Computed values

- NaTcF5 in C2/c: r²SCAN T_MFA 76 K, θCW -74 K
- GaCo2Hf2 in No. 127: r²SCAN T_MFA 648 K, θCW 379 K
- C2H9FeNO7P2 in No. 2: r2SCAN+U+rVV10 T_MFA 13 K, θCW -1.6 K
- MnW3P6O24 in No. 146: r2SCAN+U (remark: Some of its fitted couplings may be false, so none of these values can be relied on) T_MFA 11 K, θCW 11 K
- FeMg3Sc4 in No. 123: r²SCAN T_MFA 1100 K, θCW 1100 K
- CuCaSrO3 in No. 12: r²SCAN T_MFA 476 K, θCW -360 K, magnon energy bandwidth 479 meV, maximum spin-wave velocity 280 km s⁻¹
- CrOBr2 in No. 71: r²SCAN T_MFA 673 K, θCW 673 K
- In2FeSc6 in No. 189: r²SCAN T_MFA 674 K, θCW 674 K, magnon energy bandwidth 239 meV
- dicalcium ruthenate in No. 64: r²SCAN T_MFA 606 K, θCW 606 K, magnon energy bandwidth 429 meV
- K2CrHf2S6 in C2/m: r²SCAN T_MFA 21 K, θCW -9.3 K
- ScCuEuSeS2 in No. 63: r2SCAN+U T_MFA 13 K, θCW 13 K, magnon energy bandwidth 1.7 meV, A_exch 0.05 pJ/m
- Cu2Ba3O4F2 in No. 139: r²SCAN T_MFA 336 K, θCW -313 K, magnon energy bandwidth 503 meV, maximum spin-wave velocity 130 km s⁻¹